Calculated properties

Q: What does r2SCAN + spin-orbit coupling give for NiPt5Cu6 [No. 71]?
A: The μ₀M_spin is 0.09 T.

Q: What does r2SCAN+rVV10 give for Na3Sr2EuBiSb2 [No. 38]?
A: The volume per atom is 31.4 Å3/atom.

Task: estimate the r2SCAN meta-GGA result for TiSi2/Si (001), with segregated B.
Answer: interface energy E_int 1.50 J/m2

Q: What does r2SCAN meta-GGA give for ThTc2Si2 [No. 139]?
A: The ω_p,mid/ω_p,max (principal values) is 0.80, the α_sol (flat surface) is 47 %, the luminous transmittance in daylight (200 nm film) is 0.00 %, the Q_LSP (−ε′/ε″) at 555 nm is 0.00, the optical reflectivity at a wavelength of 555 nm is 38 % and the reflectance contrast between polarisations at 555 nm is 7 points.

Q: What does r2SCAN+U give for CaMoSbO6 [No. 15]?
A: The calculated lowest direct bandgap is 1.47 eV and the calculated E_g^SOC is 1.40 eV.

Q: What does r2SCAN meta-GGA give for YTiGe [P4/nmm]?
A: The density of electronic states at ε_F is 0.37 per eV per atom.

Task: estimate the rVV10 result for YPSe4 [P-1] (at 1.5 GPa).
Answer: wavenumber of the lowest-lying optical phonon at the Brillouin zone centre (negative if imaginary) 53.55 cm⁻¹

Task: estimate the r2SCAN meta-GGA result for Sc3NiPd2Sn3 [No. 189].
Answer: ħω_p (intraband, unscreened) 3.07 eV, minimum Drude plasma frequency over polarization directions 1.35 eV, energy of the lowest plasmon mode 13.92 eV, solar energy absorption of an opaque layer 45 %, luminous transmittance of a 10 nm thick film 21 % and hyperbolic bandwidth 0.19 eV